Simulation summary

DFT-PBE predicts that CrB-type ZrSi has a unit-cell volume (8 atoms) of 141.7 Å³ and a volume per atom of 17.72 Å³.
r2SCAN+U predicts that Ba4 Ni3 O28 P8 V1 (P1) has a unit-cell volume (44 atoms) of 572.0 Å³.
DFT-r2SCAN gives Mg3CdCu8 (P-4m2) a unit-cell volume of 169.2 Å³ and a number of formula units Z of 1.
PET-OMat-S (machine-learned potential) gives Al4 Ni3 Pt1 (P4/mmm) a unit-cell volume of 101.5 Å³, a number of atoms in the cell of 8 and a volume per atom of 12.69 Å³.
PET-OMAD-S (machine-learned potential) predicts that Ag1 Cu3 Ge8 Hf4 (I4̄2m) has a unit-cell volume of 519.0 Å³ and a number of formula units Z of 2.
vdW-DF3-opt2 gives Ga1 Nd1 O3 (Pnma) a unit-cell volume (20 atoms) of 234.2 Å³ and a volume per atom of 11.71 Å³.
DFT-PBEsol gives As1 Li1 Rb2 (Cmcm) a unit-cell volume of 527.6 Å³ and a number of formula units Z of 4.
DFT-PBEsol gives FeNi3Si2 (Amm2) a unit-cell volume (Z = 2) of 126.5 Å³.
r2SCAN+U predicts that Co1 F1 O2 Sr1 (P2₁/m) has a unit-cell volume (Z = 4) of 253.0 Å³ and a volume per atom of 12.65 Å³.
DFT-r2SCAN gives Al1 Sb1 Y1 (P4/nmm) a unit-cell volume (Z = 2) of 150.7 Å³ and a volume per atom of 25.11 Å³.
PET-MAD-S 1.6 (machine-learned potential) gives Na3H2At (I4/mmm) a unit-cell volume of 254.4 Å³ and a number of atoms in the cell of 12.
DFT-r2SCAN predicts that AgSn4 (Ccce) has a unit-cell volume of 513.2 Å³ and a number of formula units Z of 4.
DFT-r2SCAN predicts that Cl1 Sb1 Sr4 Te2 (I4/mmm) has a unit-cell volume of 583.5 Å³ and a number of formula units Z of 2.
DFT-PBEsol gives O7 S1 Se1 Zr1 (P3) a unit-cell volume of 163.6 Å³ and a number of formula units Z of 1.
r2SCAN+rVV10 gives Ir1 Lu3 (Pnma) a unit-cell volume of 386.1 Å³ and a number of formula units Z of 4.
PET-OMat-S (machine-learned potential) gives MgTiHgGa (Pmmm) a unit-cell volume (4 atoms) of 72.60 Å³.
DFT-r2SCAN predicts that Cu5 O6 Zn1 (Amm2) has a unit-cell volume (24 atoms) of 255.1 Å³.
DFT-PBE predicts that Hf1 Mn1 Ni6 Ti4 (P3̄m1) has a unit-cell volume (12 atoms) of 164.2 Å³ and a volume per atom of 13.68 Å³.
DFT-r2SCAN gives RbAgPS3 (P-1) a unit-cell volume (24 atoms) of 643.9 Å³ and a volume per atom of 26.83 Å³.
DFT-PBE predicts that Hf1 Ni2 Si4 Zr1 (Pm) has a unit-cell volume of 115.5 Å³ and a number of atoms in the cell of 8.
DFT (LDA) gives Ge1 N4 Si2 (P2₁/m) a unit-cell volume of 152.7 Å³ and a number of formula units Z of 2.
PET-OMat-S (machine-learned potential) predicts that Cd1 S1 Se3 Zn3 (Cm) has a unit-cell volume (16 atoms) of 386.5 Å³.
DFT-r2SCAN gives Hf1 P2 Zn1 (P3m1) a unit-cell volume (Z = 1) of 77.68 Å³.
DFT-r2SCAN gives Ca3 Ga3 Ge2 (Cmcm) a unit-cell volume (32 atoms) of 745.6 Å³.